DFT results

Formula, Symmetry, Theory, Electronic DOS at the Fermi energy [per eV per atom]
Rb3Np2S7, "Cmmm, no. 65", r²SCAN+rVV10, 0.16
CuAl3, P42/n, r2SCAN, 0.31
Hf6ZnBi2, "P-62m, no. 189", r2SCAN, 0.40
ordered Sr0.5Ca1.5Ni, "C2/m, no. 12", r²SCAN+rVV10, 0.63
Ag8Te2S, "C2/m, no. 12", r2SCAN, 0.29
LiZr2Cd5, "I4/mmm, no. 139", r2SCAN, 0.52
Pt2AuZn3, "P4/mmm, no. 123", r2SCAN, 0.25
EuMgCd, "P-62m, no. 189", r2SCAN, 0.89
BaRh2Ga5, Immm, r2SCAN, 0.42
Ce2Pt7Si4, "Pnma, no. 62", r2SCAN, 0.55
Mg3Au4Zn2, "C2/m, no. 12", r2SCAN, 0.26
AlSbSe4, "C2/m, no. 12", r²SCAN+rVV10, 0.30
IrPtZnGa, "F-43m, no. 216", r2SCAN, 0.45
Ag, Im-3m, r2SCAN, 0.27
ScZr2N3, Immm, r2SCAN, 0.26
Mg4Au2Ga, "R-3m, no. 166", r2SCAN, 0.33
Hf6Fe16Si7, "Fm-3m, no. 225", r2SCAN, 0.69
BaCu2AlS4, "I222, no. 23", r2SCAN, 0.11
Ba2Pd2Zn, "Immm, no. 71", r2SCAN, 0.69
Y2MnSn2, "C2/m, no. 12", r2SCAN, 0.30
SnSbF6, "Fm-3m, no. 225", r2SCAN, 0.23
Ti4TaBi, "P-1, no. 2", r2SCAN, 0.67
Sr4GaBi4, "P42/nmc, no. 137", r²SCAN+rVV10, 0.44
TiMnCoRh, F-43m, r2SCAN, 0.39
MgNiBN, P4/nmm, r2SCAN, 0.12
VPd2, Immm, r2SCAN, 0.63
LaRhIn3, "Pnma, no. 62", r2SCAN, 0.52
ScPdZnGa, F-43m, r2SCAN, 0.31
V3Rh2Ir3, "Immm, no. 71", r2SCAN, 0.76
Pd8Zn2S, "Immm, no. 71", r2SCAN, 0.37
CaFeAl9, "P63/mmc, no. 194", r2SCAN, 0.29
Sr2AuGa7, "P4mm, no. 99", r2SCAN, 0.29